Simulation summary

Task: estimate the r2SCAN meta-GGA result for Nb5Mo3 in P4/mmm.
Answer: unit cell volume 135.9 Å³ and number of atoms in the cell 8

Task: estimate the DFT (PBEsol) result for InGaAs2 in P3m1.
Answer: unit cell volume 101.8 Å³ and number of atoms in the cell 4

Q: What does DFT (PBEsol) give for AuAg in P4/nmm?
A: The cell volume V is 67.21 Å³, the number of atoms in the cell is 4 and the volume per atom is 16.80 Å³.

Q: What does r2SCAN meta-GGA give for CdHgSe2 in I-42d?
A: The unit cell volume is 468.1 Å³, the number of formula units Z is 4 and the volume per atom is 29.26 Å³.